Within PBEsol+DMFT, a (11-20) film of RuCu (approximately 8 Å thick, with Ir on the outermost Ru sites) (remark: doubtful: differences from other cells or methods may come from unequal k-meshes, smearings or other settings) is found to have a mass enhancement of the quasiparticles of 1.209. PbFe4As10O22 (P-1) was studied in r2SCAN+U+rVV10, where its formation energy equals -1.46 eV per atom.